Simulation summary

Calculations on TlCeNiSe$_{3}$ (#11) with r2SCAN+rVV10 yield a minimum Ni–Se interatomic distance of 2.38 Å, a minimum Ce–Se interatomic distance of 2.89 Å and a minimum Tl–Se interatomic distance of 3.27 Å.